First-principles data

formula, symmetry, method, energy of formation [eV/atom]
CaLaPtZn, Amm2, DFT-r2SCAN, -0.8